Computed values

- Nb3InO9 (No. 4), gap: own, wavelength: 589, thickness: 500: r²SCAN+rVV10 with independent particles and r²SCAN+rVV10's gap, at long wavelengths long-wave refractive index by independent particles 2.40, long-wave birefringence by independent particles 0.021
- BeMgS2 (No. 122): r²SCAN largest shear thickness coupling k2 1.3 %, largest clamped film e31f 0.30 C/m², largest harvesting figure 1.4 GPa
- Sn2CoMg (No. 63): r²SCAN elastic constant (C44) 41.4 GPa, elastic constant (C55) 70.7 GPa, elastic constant (C66) 34.1 GPa
- CrY3S6 (No. 58): r²SCAN net moment 0.30 μB per atom
- Ga4Sc3O10 (No. 166): r²SCAN shear modulus 57 GPa, Young's modulus 143 GPa
- ScKS2 (No. 166), at 300 K: r²SCAN lattice thermal conductivity within one 100 nm grain (a) 5.7 W/(m K), lattice thermal conductivity within one 100 nm grain (b) 5.7 W/(m K), lattice thermal conductivity within one 100 nm grain (c) 2.9 W/(m K)
- orthorhombic V2Mn3O8: r²SCAN+U (remark: without LO-TO splitting) top optical phonon 860 cm⁻¹
- diamond-cubic Ge (Fd-3m), Cd substituting for Ge, 1 in 32: GGA-PBEsol density of states within about 0.4 eV of the Fermi level 0.175 states/eV per atom
- bixbyite Y2O3, diffusion of interstitial Cu, charge state +1: RPA+ on HSE06's orbitals (remark: The test that the top is a first-order saddle didn't settle; this method missed its lab check) migration barrier (in all three dimensions) 0.70 eV
- Na2O (No. 225), conduction electrons: r²SCAN + spin-orbit coupling Seebeck coefficient at 600 K (doping 1e+18 per cm³) -455 μV/K, Seebeck coefficient at 600 K (doping 1e+19 per cm³) -262 μV/K, Seebeck coefficient at 600 K (doping 1e+20 per cm³) -99 μV/K
- amorphous Al50Y28Sc13La9 oxide: r²SCAN+rVV10 (remark: a learned potential made the glass) density 4.238 g/cm³, Young's modulus 120.325 GPa, mean coordination of the cations 5.388, mean bond length 2.100 Å, formation energy -3.540 eV/atom
- Al8CaSr3 (No. 156): r²SCAN energy of formation -0.28 eV per atom